DFT results

| Crystal | Symmetry | expt. | Theory | Density calculated in the random-phase approximation [g cm⁻³] |
|---|---|---|---|---|
| B20 CoSi | #198 | density 6.571 g/cm³ (FeSi type, X-ray) | derived from the RPA on the volume (on r2SCAN's orbitals) | 6.58 |
| SrMg2O3 | #71 | - | derived from the RPA on the volume (on r2SCAN's orbitals) | 4.19 |
| Co4Al5Si | C2/m | - | derived from the RPA on the volume (on r2SCAN's orbitals) | 4.91 |